Calculations on Pb3HgRu4O14 in Pmna with r2SCAN meta-GGA yield a cell volume of 550.0 Å³ and a number of formula units Z of 2.